DFT results

## MnSeO3 (Pnma)
Boltzmann equation in r2SCAN+U results
remark: without scattering by spins
ratio of κ_ph along the most conductive direction to that along the least conductive (300 K, Boltzmann equation, r²SCAN+U): 1.06
r2SCAN+U BTE phonon thermal conductivity κ_ph in the direction of poorest heat conduction at 300 K: 3.46 W/(m·K)
average lattice thermal conductivity at 300 K from the Boltzmann transport equation with r2SCAN+U: 3.57 W/(m·K)
r2SCAN+U direction-averaged lattice thermal conductivity κ_L for 20 nm grains at 300 K: 2.2 W/(m·K)